Calculated properties

DFT (r2SCAN) predicts that rhombohedral Sr2Ni16Al (R3m) has a states at the Fermi level of 0.99 per eV per atom.

DFT (r2SCAN) predicts that orthorhombic La2PtCu3 (Pmm2) has a states at the Fermi level of 0.72 per eV per atom.

DFT (r2SCAN) predicts that C15 SrRh2 has a states at the Fermi level of 0.78 per eV per atom.

DFT (r2SCAN) gives monoclinic RbAu2In2 (C2/m) a states at the Fermi level of 0.33 per eV per atom.